Calculations on Sr5PdAu2 in I4/mcm, No. 140 with r²SCAN yield a unit cell volume of 1050 Å³, a number of atoms in the cell of 32 and a volume per atom of 32.81 Å³.
With MACE-MPA-0 (machine-learned potential), we obtain for HfV2N in P4/nmm a unit cell volume (Z = 2) of 101.7 Å³.